First-principles data

* PbSnSSe (#11), bromine-for-selenium substitution, 1/8 substitution: DFT (PBEsol) calculated gap between filled and empty levels 0.000 eV
* pyrite-type PdN2 (Pa-3), Sc substituting for Pd, 1 in 8: LAK calculated gap between filled and empty levels 0.000 eV